Simulation summary

## Zr₂MnRh in Fm3̄m, cubic
r2SCAN results
magnetization: 0.36 T
spin polarization at E_F: -33 %

## Sr₄GaTaO₈ in Cmmm, orthorhombic, n-type carriers
HSE06 + spin-orbit coupling results
maximum power factor per unit relaxation time (PF/τ) for Seebeck magnitudes ≥ 100 μV/K at 300 K: 6.1 ×10¹⁰ W/(m K² s)

## cubic V₃Si (100) on top of rock-salt MgO (100)
r2SCAN+rVV10 with HSE06 band edges results
remark: this method failed a lab check: a barrier's change between two metals on one substrate
n-type Schottky barrier: 2.58 eV
p-type Schottky barrier: 4.12 eV

## SrEuSi in Pnma, orthorhombic
r2SCAN results
EFG V_zz (Sr): 2.92 ×10²¹ V/m²
quadrupole asymmetry parameter for strontium: 0.55
size of the Sr NMR quadrupolar coupling C_Q: 21.5 MHz
Sr NQR frequency ν_NQR (highest line): 3.49 MHz
EFG V_zz (Eu): 5.39 ×10²¹ V/m²
quadrupole asymmetry parameter for europium: 0.27

## B2 ErMg (110) on top of cubic LaAlO₃ (110)
r2SCAN+rVV10 with HSE06 band edges results
remark: this method failed a lab check: a barrier's change between two metals on one substrate; 4f levels left out
n-type Schottky barrier: 0.323 eV
p-type Schottky barrier: 4.55 eV

## LaY in Pmmn
r2SCAN results
ΔE_f: 0.03 eV/atom

## Ca₅Mg₂Al in Pbam, orthorhombic
r2SCAN results
EFG V_zz (Mg): 0.23 ×10²¹ V/m²
quadrupole asymmetry parameter for magnesium: 0.31
size of the Mg NMR quadrupolar coupling C_Q: 1.13 MHz
Mg NQR frequency ν_NQR (highest line): 0.333 MHz
EFG V_zz (Al): 1.40 ×10²¹ V/m²
quadrupole asymmetry parameter for aluminum: 0.13

## Sr₂Ni₄SbAs₃ in P4̄m2, tetragonal
r2SCAN results
remark: metallic, and in good metals electrons carry most of the heat
B/G ratio: 2.29
longitudinal acoustic velocity: 4.68 km s⁻¹
S-wave velocity V_S: 2.46 km s⁻¹
mean sound speed: 2.75 km s⁻¹
Debye temp.: 312 K
glass limit of κ_lat: 0.78 W/(m K)

## La2PdSb2 in P63mc
r2SCAN+rVV10 results
elastic tensor component C11: 126 GPa
elastic tensor component C12: 71.2 GPa
elastic tensor component C13: 47.6 GPa
elastic tensor component C33: 90.2 GPa
elastic tensor component C44: 43.0 GPa

## Sc₅TaC₄ in C2/m, monoclinic
r2SCAN results
imaginary part of the interband dielectric function at 3 eV: 8.2
imaginary part of the interband dielectric function at 5 eV: 7.5

## LaPtGa2Ge in I4mm
r2SCAN results
4s-projected electron count per Ga site in the occupied bands: 1.1
centre of gravity of the occupied Ga 4s states with respect to the Fermi energy: -6.53 eV
4p-projected electron count per Ga site in the occupied bands: 2.0
centre of gravity of the occupied Ga 4p states with respect to the Fermi energy: -3.59 eV
4s-projected electron count per Ge site in the occupied bands: 1.3
centre of gravity of the occupied Ge 4s states with respect to the Fermi energy: -8.69 eV

## Sr4Cu4Si3Ge5 in Cm
HSE06 results
remark: doubtful: it includes the strain energy of another functional's geometry
ΔE_f: -0.37 eV/atom

## Cs₂Pu₃O₈(TeO₃)₂ in P1̄, triclinic
r2SCAN results
distance to the convex hull: 28 meV per atom
cohesive energy per atom: 4.88 eV/atom
ρ: 6.05 g/cm³
formation energy per atom including spin-orbit coupling: -2.284 eV/atom

## Ba₃In₂O₆ in I4/mmm, tetragonal
PBEsol results
lowest Γ-point phonon frequency excluding acoustic modes (imaginary reported as negative): 55.81 1/cm

## DyZn3 in Pnma
r2SCAN results
small-sphere absorption in water over the 400–700 nm range: 14 μm²/μm³
small-sphere absorption in water over the 700–1350 nm range: 4.8 μm²/μm³

## V3C2As in P63/mmc
r2SCAN results
DOS at the Fermi level: 0.65 per eV per atom

## Ti5Sn3As in P63/mcm
r2SCAN results
closest Ti–As contact distance: 2.56 Å
smallest titanium–titanium separation d_min: 2.79 Å
closest Ti–Sn contact distance: 2.81 Å

## amorphous Al₂MgO₄, substitutional Hf impurity at the Al site, site-averaged
HSE06 results
remark: this method missed its lab check; a learned potential made the glass
vertical CTL (0 → +1) vs. VBM: 3.18 eV
vertical trap depth below the conduction band edge for q = 0 → +1: 2.00 eV
vertical CTL (-1 → 0) vs. VBM: 3.51 eV
vertical trap depth below the conduction band edge for q = -1 → 0: 1.65 eV

## MgIrIn in Pmmm, orthorhombic
r2SCAN results
volume: 20.4 Å³ per atom

## film of cubic LiZn (111) on monoclinic Bi₂O₃ (010)
r2SCAN+rVV10 results
d_min (film–substrate): 1.84 Å
interfacial dipole: -1.05 eV

## KCr3Se3 in P63/m
r2SCAN results
distance to the convex hull: 8 meV per atom
cohesive energy per atom: 3.55 eV/atom
ρ: 4.44 g/cm³

## alpha-Ta₅Si₃
PBE results
ΔE_f: -0.61 eV/atom
expt.: formation enthalpy = -76 kcal/mol (298 K)

## SrZnZr₂N₄ in Cmcm, orthorhombic, temp. 300 K
r2SCAN results
lattice thermal conductivity (κ_l) along [100]: 4.3 W/(m K)
b-axis lattice thermal conductivity: 2.8 W/(m K)
lattice thermal conductivity κ_l in the c direction: 2.9 W/(m K)

## CaPt₅As₂ in Immm, orthorhombic
r2SCAN results
closest Pt–As contact distance: 2.37 Å
closest Ca–As contact distance: 3.15 Å